With r²SCAN, we obtain for the (11-1) surface of Tl4Si5O12 in C2/c (ending in O over O and 2 O, from the bulk band edges) a VBM depth below vacuum of 5.76 eV.
Calculations on ClF6O2Ru in P2/c with r²SCAN+rVV10 yield an elastic stiffness constant C46 of 2.2 GPa.